Simulation summary

According to AMSET without the carriers' screening of phonons (r2SCAN's bands fitted to HSE06's, with spin-orbit coupling), In18O19 in Imm2, orthorhombic (temperature: 900, bands: hse06, carriers: electrons, doping: 19) has a Seebeck coefficient with 10¹⁹ electrons per cm³ at 900 K by AMSET of -248 μV/K, a peak power factor with electrons at 900 K by AMSET of 3.4 μW/(cm K²), a peak power factor with electrons at 900 K by AMSET along the best axis of 5.0 μW/(cm K²), a ratio of the best axis's peak power factor with electrons at 900 K by AMSET to the worst axis's at that doping of 1.9 and a peak figure of merit with electrons at 900 K for an assumed lattice of 0.24.